Al3InP4 with a thickness of 1.1 µm and a doping concentration of 1 × 10¹⁵ cm⁻³ / golden-rule ionisation rates on PBE orbitals with energies matched to HSE06 / electron impact ionization threshold: 3.80 eV